Calculated properties

Zn3Cd2S4Te [Imm2] was studied in AM05 (remark: doubtful: the pseudopotential, basis or grid may have caused an error), where its unit-cell volume equals 476.4 Å³ and its number of atoms in the cell equals 20.
Within PET-OMAD-S+D3(BJ) (machine-learned potential), YNbO₄ [I4₁/amd, No. 141] is found to have a unit-cell volume of 339.4 Å³ and a number of formula units Z of 4.
Within PBE+D3(BJ), ordered WS₁.₅Se₀.₅ [P3m1, No. 156] is found to have a unit-cell volume (6 atoms) of 107.9 Å³.
Y₆MoO₁₂ [R3̄, No. 148] was studied in r2SCAN, where its unit-cell volume (hexagonal axes, Z = 3) equals 767.8 Å³.
Mg7Ti9N16 [P2/m] was studied in r2SCAN, where its unit-cell volume equals 309.8 Å³, its number of atoms in the cell equals 32 and its volume per atom equals 9.680 Å³.
Al₂GaB₂P₅ [Cm, No. 8] was studied in PET-OMAD-S (machine-learned potential), where its unit-cell volume (20 atoms) equals 326.7 Å³.
Within r2SCAN, ScAuGe [F4̄3m, No. 216] is found to have a unit-cell volume of 242.8 Å³ and a number of formula units Z of 4.
CaF₂ [Pnma, No. 62] was studied in PBE+D3(BJ), where its unit-cell volume equals 149.2 Å³, its number of atoms in the cell equals 12 and its volume per atom equals 12.43 Å³.
α-Ti₂O₃ was studied in SevenNet-0 (machine-learned potential), where its unit-cell volume (hexagonal axes) equals 316.8 Å³ and its number of formula units Z equals 6.
Within HSE06, BeOsSn [I4mm, No. 107] is found to have a unit-cell volume of 85.55 Å³ and a number of atoms in the cell of 6.
Within r2SCAN, Sc₄Zr₂Al₂SiC [I4/mmm, No. 139] is found to have a unit-cell volume of 420.0 Å³, a number of atoms in the cell of 20 and a volume per atom of 21.00 Å³.
Within WC, Ba₂Zn₃CdO₆ [C2, No. 5] is found to have a unit-cell volume (24 atoms) of 334.2 Å³ and a volume per atom of 13.93 Å³.
InCu2Sb [P21/m] was studied in r2SCAN, where its unit-cell volume equals 146.9 Å³, its number of formula units Z equals 2 and its volume per atom equals 18.37 Å³.
Within PET-OMAD-S (machine-learned potential), TiSi₃C₄ [P3m1, No. 156] is found to have a unit-cell volume (16 atoms) of 175.5 Å³ and a volume per atom of 10.97 Å³.
Within r²SCAN+U, FeSc₃O₆ [R32, No. 155] is found to have a unit-cell volume (hexagonal axes, 60 atoms) of 678.6 Å³.
GaAl₂As₂Sb [Imm2, No. 44] was studied in HSE06, where its unit-cell volume (Z = 2) equals 298.4 Å³.
Sb2Se2Te [R-3m] was studied in r²SCAN+rVV10, where its unit-cell volume (hexagonal axes, 15 atoms) equals 433.3 Å³ and its volume per atom equals 28.89 Å³.
Within r2SCAN, ScAgSe₂ [P3̄m1, No. 164] is found to have a unit-cell volume (Z = 1) of 87.25 Å³.
Within PBEsol, Ba₂SrCu₃O₆ [C2/m, No. 12] is found to have a unit-cell volume of 339.4 Å³ and a number of formula units Z of 2.
Zn4IrCu [I4/mmm] was studied in BEEF-vdW, where its unit-cell volume (12 atoms) equals 208.0 Å³.
Within r2SCAN, RbAuF₄ [P4/mmm, No. 123] is found to have a unit-cell volume of 115.5 Å³ and a number of atoms in the cell of 6.
Within r²SCAN+rVV10, Mn₂ReO₆ [P4₂/mnm, No. 136] is found to have a unit-cell volume of 185.6 Å³, a number of formula units Z of 2 and a volume per atom of 10.31 Å³.
Sc₅RhAg₄ [P4/mmm, No. 123] was studied in r2SCAN, where its unit-cell volume equals 191.9 Å³ and its number of formula units Z equals 1.
Within r²SCAN+rVV10, 3R-ZrCl₂ is found to have a unit-cell volume (hexagonal axes) of 192.8 Å³ and a number of formula units Z of 3.